Within r2SCAN meta-GGA, hexagonal close-packed Zr (remark: without LO-TO splitting) is found to have a highest zone-center phonon of 145 cm⁻¹.
Ag1 Au1 Cl6 Cs2 (I4/mmm) (temp. 300 K) was studied in r2SCAN+rVV10, where its frequency below which heat is carried (50%) equals 28 cm-1 and its frequency below which heat is carried (90%) equals 70 cm-1.